Task: estimate the hybrid DFT (HSE06) result for a chlorine substitutional on oxygen (Cl_O) in sanbornite (barium disilicate) (site 8d at 0.09 0.04 0.76).
Answer: (+/-) charge transition level above the VBM 4.88 eV and (+/-) charge transition level below the CBM 1.73 eV

Task: estimate the hybrid DFT (HSE06) result for Li on Sr's site in Sr(OH)2 [Pnma] (remark: further charges may be stable).
Answer: acceptor ionization energy (0/-) 0.89 eV and (0/-) charge transition level below the CBM 5.03 eV

Q: What does r2SCAN with HSE06 band edges give for the oxygen self-interstitial (O_i) in magnesium selenate [Pnma, no. 62]?
A: The (2+/+) charge transition level above the VBM is 1.01 eV, the (2+/+) charge transition level below the CBM is 4.61 eV, the (+/0) charge transition level above the VBM is 1.62 eV, the donor ionization energy (+/0) is 4.01 eV, the (0/2-) charge transition level above the VBM is 3.68 eV and the (0/2-) charge transition level below the CBM is 1.94 eV.

Task: estimate the r2SCAN+rVV10 with HSE06 band edges result for a missing mercury atom (V_Hg) in Cu2HgSiTe2Se2 [C2, no. 5] (remark: further charges may be stable).
Answer: (-/2-) charge transition level above the VBM 0.12 eV and (-/2-) charge transition level below the CBM 0.71 eV

Task: estimate the hybrid DFT (HSE06) result for a missing sulfur atom (V_S) in CuMg2GaS4 [I-42m, no. 121].
Answer: (2+/0) charge transition level above the VBM 0.91 eV and (2+/0) charge transition level below the CBM 2.05 eV

Q: What does hybrid DFT (HSE06) give for interstitial Li in Y2(CO3)3 [I213] (remark: further charges may be stable)?
A: The (+/0) charge transition level above the VBM is 6.01 eV and the donor ionization energy (+/0) is 1.72 eV.

Q: What does hybrid DFT (HSE06) give for an yttrium-on-zinc antisite defect (Y_Zn) in YZnPO [R-3m, no. 166] (remark: further charges may be stable)?
A: The (+/-) charge transition level above the VBM is 1.64 eV and the (+/-) charge transition level below the CBM is 0.40 eV.

Task: estimate the hybrid DFT (HSE06) result for a lithium-on-calcium antisite defect (Li_Ca) in lithium calcium germanate [I-42m, no. 121] (remark: further charges may be stable).
Answer: (+/-) charge transition level above the VBM 0.80 eV and (+/-) charge transition level below the CBM 5.38 eV

Q: What does hybrid DFT (HSE06) give for interstitial Cl in PrErH2Cl4 [P-6m2] (remark: 4f levels left out)?
A: The (+/-) charge transition level above the VBM is 2.65 eV and the (+/-) charge transition level below the CBM is 2.34 eV.

Task: estimate the DD-RSH-CAM result for a missing silver atom (V_Ag) in CaLaAgTe3 [P21/m, no. 11].
Answer: acceptor ionization energy (0/-) 0.03 eV and (0/-) charge transition level below the CBM 1.35 eV

Q: What does hybrid DFT (HSE06) give for the oxygen self-interstitial (O_i) in dolomite-type MgSn(BO3)2?
A: The (+/0) charge transition level above the VBM is 0.67 eV, the donor ionization energy (+/0) is 5.17 eV, the (0/2-) charge transition level above the VBM is 3.65 eV and the (0/2-) charge transition level below the CBM is 2.19 eV.

Q: What does hybrid DFT (HSE06) give for a lanthanum substitutional on strontium (La_Sr) in SrCuScSe3 [P21/m, no. 11]?
A: The (+/0) charge transition level above the VBM is 1.27 eV and the donor ionization energy (+/0) is 0.03 eV.